Calculated properties

| crystal | space group | theory | result |
|---|---|---|---|
| VGe | P213 | DFT-PBEsol | unit-cell volume 111.6 Å³; number of formula units Z 4; volume per atom 13.96 Å³ |
| Zn2Mg4S4TeSe | Cm | vdW-DF2 | volume of the unit cell (24 atoms) 620.9 Å³ |
| Ga2Mg2Se4S | P-3m1 | r²SCAN+rVV10 | cell volume (9 atoms) 202.5 Å³; volume per atom 22.50 Å³ |
| WZn4O7 | F-43m | DFT-PBEsol | unit cell volume 623.4 Å³; number of formula units Z 4 |
| zincblende CdTe | - | DFT-r2SCAN | conventional cell volume 280.1 Å³; number of atoms in the cell 8 |
| beta-Mg2P2O7 | C2/m | DFT-r2SCAN | unit cell volume (Z = 2) 232.6 Å³ |
| MoSr3S6 | P21/c | DFT-PBEsol | unit cell volume (Z = 2) 484.5 Å³ |
| MnS | R-3m | SevenNet-0 (machine-learned potential) | unit cell volume (hexagonal axes) 101.1 Å³; number of formula units Z 3; volume per atom 16.84 Å³ |
| Al2GaIn2As5 | R3m | PET-OMat-S (machine-learned potential) | cell volume V (hexagonal axes, 30 atoms) 778.3 Å³ |
| BeCN2 | Pc | r²SCAN+rVV10 | unit cell volume 70.64 Å³; number of atoms in the cell 8; volume per atom 8.830 Å³ |
| Ge26Te3Se | Pm | r²SCAN+rVV10 | unit cell volume 725.1 Å³; number of atoms in the cell 30 |
| GdCsS2 | R-3m | MACE-MPA-0+D3(BJ) (machine-learned potential) | cell volume (hexagonal axes) 348.4 Å³; number of atoms in the cell 12 |